First-principles data

Crystal	Space group	Method	Result
CdHg3I3Br5	Pmm2	PBE+D3(BJ)	unit cell volume 430.3 Å³; number of formula units Z 1
Ga3AlN4	P-4m2	PET-OMAD-S (machine-learned potential)	volume of the conventional unit cell 89.25 Å³; number of formula units Z 1
BP	R-3m	SevenNet-l3i5 (machine-learned potential)	unit cell volume (hexagonal axes, 12 atoms) 139.9 Å³
ScCuOS	P4/nmm	r2SCAN+D3(BJ)-ATM	conventional cell volume (Z = 2) 107.2 Å³; volume per atom 13.40 Å³
hexagonal La(OH)3	-	hybrid DFT (HSE06)	unit cell volume (Z = 2) 143.6 Å³
ThAgAsO	P4/nmm	DFT (r2SCAN)	conventional cell volume 146.8 Å³; number of formula units Z 2; volume per atom 18.35 Å³
spinel Si3N4	-	r2SCAN+rVV10	conventional cell volume (56 atoms) 460.9 Å³
HgCl	Pm-3m	PBEsol+D3(BJ)	volume of the conventional unit cell 42.65 Å³; number of atoms in the cell 2